At the DFT-r2SCAN level, GaIn<sub>4</sub>Ba<sub>2</sub>Ge<sub>3</sub> (P-4m2) shows a reflectance at 450 nm of 58 %, a reflectance at 550 nm of 59 %, a reflectance at 633 nm of 56 % and a reflectance at 650 nm of 56 %.

At the DFT-r2SCAN level, FeMn<sub>2</sub>Ti (F-43m) shows a reflectance at 450 nm of 60 %, a reflectance at 550 nm of 60 %, a reflectance at 633 nm of 60 % and a reflectance at 650 nm of 61 %.

According to DFT-r2SCAN, Al<sub>3</sub>Ga<sub>5</sub>La<sub>2</sub> (Ibam) has a reflectance at 450 nm of 63 %, a reflectance at 550 nm of 62 %, a reflectance at 633 nm of 63 % and a reflectance at 650 nm of 64 %.

At the DFT-r2SCAN level, AlZn<sub>2</sub>LaGe (P4/nmm) shows a reflectance at 450 nm of 54 %, a reflectance at 550 nm of 54 %, a reflectance at 633 nm of 54 % and a reflectance at 650 nm of 54 %.

According to DFT-r2SCAN, Ga<sub>3</sub>IrCo<sub>2</sub>Zr<sub>3</sub> (P-62m) has a reflectance at 450 nm of 53 %, a reflectance at 550 nm of 56 %, a reflectance at 633 nm of 54 % and a reflectance at 650 nm of 54 %.

According to DFT-r2SCAN, Pd2PtAl2 (Cmc21) has a reflectance at 450 nm of 51 %, a reflectance at 550 nm of 54 %, a reflectance at 633 nm of 58 % and a reflectance at 650 nm of 59 %.

According to r²SCAN+U, NiSr<sub>2</sub>AsO<sub>6</sub> (Fm-3m) has a reflectance at 450 nm of 7 %, a reflectance at 550 nm of 7 %, a reflectance at 633 nm of 5 % and a reflectance at 650 nm of 4 %.

According to DFT-r2SCAN, CuCr2S4 (Fd-3m) has a reflectance at 450 nm of 35 %, a reflectance at 550 nm of 34 %, a reflectance at 633 nm of 32 % and a reflectance at 650 nm of 32 %.

According to DFT-r2SCAN, BaYPdS3 (Cmcm) has a reflectance at 450 nm of 21 %, a reflectance at 550 nm of 20 %, a reflectance at 633 nm of 18 % and a reflectance at 650 nm of 18 %.

At the DFT-r2SCAN level, AlInCu<sub>4</sub> (F-43m) shows a reflectance at 450 nm of 69 %, a reflectance at 550 nm of 73 %, a reflectance at 633 nm of 75 % and a reflectance at 650 nm of 76 %.

According to DFT-r2SCAN, Ni<sub>4</sub>Sr<sub>2</sub>GeP<sub>3</sub> (P-4m2) has a reflectance at 450 nm of 31 %, a reflectance at 550 nm of 44 %, a reflectance at 633 nm of 54 % and a reflectance at 650 nm of 55 %.

According to DFT-r2SCAN, SrNiPtGe2 (I-4m2) has a reflectance at 450 nm of 46 %, a reflectance at 550 nm of 39 %, a reflectance at 633 nm of 39 % and a reflectance at 650 nm of 43 %.

At the DFT-r2SCAN level, PtRhLa<sub>2</sub>Ge<sub>4</sub> (Amm2) shows a reflectance at 450 nm of 42 %, a reflectance at 550 nm of 46 %, a reflectance at 633 nm of 47 % and a reflectance at 650 nm of 49 %.

At the DFT-r2SCAN level, IrRh<sub>2</sub> (P-3m1) shows a reflectance at 450 nm of 77 %, a reflectance at 550 nm of 81 %, a reflectance at 633 nm of 80 % and a reflectance at 650 nm of 80 %.

According to DFT-r2SCAN, GaMoNb<sub>14</sub> (P4/mmm) has a reflectance at 450 nm of 56 %, a reflectance at 550 nm of 59 %, a reflectance at 633 nm of 66 % and a reflectance at 650 nm of 67 %.

At the DFT-r2SCAN level, Sr3Ga4Ge4 (C2/m) shows a reflectance at 450 nm of 50 %, a reflectance at 550 nm of 48 %, a reflectance at 633 nm of 49 % and a reflectance at 650 nm of 49 %.

At the DFT-r2SCAN level, Ga<sub>4</sub>Ru<sub>3</sub>Ni (Pmmm) shows a reflectance at 450 nm of 45 %, a reflectance at 550 nm of 47 %, a reflectance at 633 nm of 46 % and a reflectance at 650 nm of 47 %.

According to DFT-r2SCAN, SnIrRhLaP (P4/nmm) has a reflectance at 450 nm of 44 %, a reflectance at 550 nm of 43 %, a reflectance at 633 nm of 48 % and a reflectance at 650 nm of 49 %.

According to DFT-r2SCAN, Au<sub>4</sub>CuCa (C2/m) has a reflectance at 450 nm of 50 %, a reflectance at 550 nm of 58 %, a reflectance at 633 nm of 64 % and a reflectance at 650 nm of 64 %.

At the DFT-r2SCAN level, Cu<sub>4</sub>Ni<sub>2</sub>Y<sub>3</sub> (C2/m) shows a reflectance at 450 nm of 58 %, a reflectance at 550 nm of 57 %, a reflectance at 633 nm of 58 % and a reflectance at 650 nm of 58 %.

According to DFT-r2SCAN, InAu<sub>4</sub>Ca<sub>2</sub>Ge<sub>3</sub> (P-4m2) has a reflectance at 450 nm of 48 %, a reflectance at 550 nm of 44 %, a reflectance at 633 nm of 53 % and a reflectance at 650 nm of 56 %.

According to DFT-r2SCAN, Pd<sub>2</sub>RuY<sub>3</sub> (P4/mmm) has a reflectance at 450 nm of 42 %, a reflectance at 550 nm of 51 %, a reflectance at 633 nm of 58 % and a reflectance at 650 nm of 59 %.

According to DFT-r2SCAN, ZnZr<sub>6</sub>Mg (P4/mmm) has a reflectance at 450 nm of 51 %, a reflectance at 550 nm of 57 %, a reflectance at 633 nm of 62 % and a reflectance at 650 nm of 63 %.

At the DFT-r2SCAN level, Au<sub>5</sub>Ca<sub>2</sub>Si (I4mm) shows a reflectance at 450 nm of 66 %, a reflectance at 550 nm of 65 %, a reflectance at 633 nm of 64 % and a reflectance at 650 nm of 64 %.